| formula | symmetry | system | functional | result |
|---|---|---|---|---|
| Ag2HgSiTeS3 | Cm | mobile electrons | HSE06 with spin–orbit coupling | maximum S²σ/τ at 300 K for abs(S) ≥ 100 μV/K 1.8 ×10¹⁰ W/(m K² s); maximum S²σ/τ at 600 K for abs(S) ≥ 100 μV/K 5.2 ×10¹⁰ W/(m K² s); maximum S²σ/τ at 900 K for abs(S) ≥ 100 μV/K 22 ×10¹⁰ W/(m K² s) |
| rock-salt ZrC | Fm-3m | electrons | HSE06 with spin–orbit coupling | maximum S²σ/τ at 300 K 1.9 ×10¹⁰ W/(m K² s); maximum S²σ/τ at 600 K 6.9 ×10¹⁰ W/(m K² s); maximum S²σ/τ at 900 K 14 ×10¹⁰ W/(m K² s) |
| PrOI | P4/nmm | holes | HSE06 | maximum S²σ/τ at 300 K 23 ×10¹⁰ W/(m K² s); maximum S²σ/τ at 600 K 57 ×10¹⁰ W/(m K² s); maximum S²σ/τ at 900 K 84 ×10¹⁰ W/(m K² s) |